Computed values

Q: What does r2SCAN give for Cd2 Hg2 S1 Se3 (P3m1)?
A: The Hill-averaged shear modulus GH is 14.26 GPa, the Hill-averaged Young's modulus is 39.24 GPa, the single-crystal elastic constant C11 is 72.72 GPa, the single-crystal elastic constant C12 is 45.54 GPa and the single-crystal elastic constant C13 is 38.49 GPa.

Q: What does SevenNet-0 (machine-learned potential) give for Ca3 N8 Ru2 Sr5 (P1)?
A: The Hill-averaged shear modulus GH is 17.78 GPa, the Hill-averaged Young's modulus is 46.81 GPa, the frequency of the highest optical mode at Γ in the computed cell is 581.5 cm-1, the Poisson's ratio (Hill) is 0.316, the polycrystalline longitudinal elastic wave velocity vl is 3.819 km/s and the vt (polycrystal) is 1.981 km/s.

Task: estimate the EAM (force field) result for Ti3Cu (Immm).
Answer: Hill-averaged shear modulus GH 34.77 GPa, Hill-averaged Young's modulus 94.35 GPa, Poisson's ratio (Hill) 0.357, polycrystalline longitudinal elastic wave velocity vl 5.448 km/s, vt (polycrystal) 2.570 km/s and ΘD (elastic) 339.4 K

Q: What does PET-OMat-S (machine-learned potential) give for Pt1 Ru1 W1 (P4/nmm)?
A: The Hill-averaged shear modulus GH is 105.2 GPa, the Hill-averaged Young's modulus is 277.5 GPa, the single-crystal elastic constant C11 is 481.1 GPa, the single-crystal elastic constant C12 is 91.30 GPa, the single-crystal elastic constant C13 is 194.5 GPa and the single-crystal elastic constant C33 is 386.5 GPa.

Q: What does SevenNet-0 (machine-learned potential) give for Mg1 S1 Se2 Te2 Zn4 (Cm)?
A: The Hill-averaged shear modulus GH is 16.41 GPa, the Hill-averaged Young's modulus is 44.29 GPa, the frequency of the highest optical mode at Γ in the computed cell is 303.8 cm-1, the mixing enthalpy with respect to Cm MgZn4Se3Te2 and Cm MgZn4S3Te2 is 1.629 meV atom⁻¹, the Poisson's ratio (Hill) is 0.349 and the polycrystalline longitudinal elastic wave velocity vl is 3.882 km/s.

Q: What does PET-OMAD-S (machine-learned potential) give for ordered InAs0.8Sb0.2 (Imm2)?
A: The Hill-averaged shear modulus GH is 23.34 GPa, the Hill-averaged Young's modulus is 60.55 GPa, the Poisson's ratio (Hill) is 0.297, the HV (empirical estimate) is 3.524 GPa, the polycrystalline longitudinal elastic wave velocity vl is 3.796 km/s and the vt (polycrystal) is 2.038 km/s.

Q: What does rev-vdW-DF2 give for indium oxybromide (Pmmn)?
A: The Hill-averaged shear modulus GH is 20.01 GPa, the Hill-averaged Young's modulus is 50.08 GPa and the Poisson's ratio (Hill) is 0.251.

Task: estimate the SevenNet-l3i5 (machine-learned potential) result for Cu2CdSiSeS3 (P1).
Answer: Hill-averaged shear modulus GH 22.17 GPa, Hill-averaged Young's modulus 59.84 GPa, Poisson's ratio (Hill) 0.350, polycrystalline longitudinal elastic wave velocity vl 4.628 km/s, vt (polycrystal) 2.223 km/s and ΘD (elastic) 271.9 K

Task: estimate the MACE-MPA-0 (machine-learned potential) result for Au1 S2 Sr1 (C2/m).
Answer: Hill-averaged shear modulus GH 14.13 GPa, Hill-averaged Young's modulus 38.39 GPa, Poisson's ratio (Hill) 0.358, polycrystalline longitudinal elastic wave velocity vl 3.356 km/s, vt (polycrystal) 1.577 km/s and ΘD (elastic) 179.6 K

Q: What does SevenNet-l3i5 (machine-learned potential) give for Au4 Li1 Ni1 (P4/mmm)?
A: The Hill-averaged shear modulus GH is 16.10 GPa, the Hill-averaged Young's modulus is 45.94 GPa, the single-crystal elastic constant C11 is 147.2 GPa, the single-crystal elastic constant C12 is 99.31 GPa, the single-crystal elastic constant C13 is 98.09 GPa and the single-crystal elastic constant C33 is 100.4 GPa.

Q: What does r2SCAN+D3(BJ) give for S4 Sn1 Zr1 (C2/m) (keeping the ZrTiS4 lattice)?
A: The Hill-averaged shear modulus GH is 30.09 GPa, the Hill-averaged Young's modulus is 77.35 GPa and the Poisson's ratio (Hill) is 0.285.

Task: estimate the MACE-MPA-0 (machine-learned potential) result for Pt2CuZn (Pmmm).
Answer: Hill-averaged shear modulus GH 63.03 GPa, Hill-averaged Young's modulus 168.6 GPa, Poisson's ratio (Hill) 0.337, polycrystalline longitudinal elastic wave velocity vl 4.119 km/s, vt (polycrystal) 2.042 km/s and ΘD (elastic) 281.4 K